Calculated properties

At the PBE level, 4H-SiC shows a conventional cell volume of 84.37 Å³ and a number of atoms in the cell of 8.
According to PET-MAD-S 1.6 (machine-learned potential), YScZnIn (#129) has a conventional cell volume (Z = 2) of 180.0 Å³.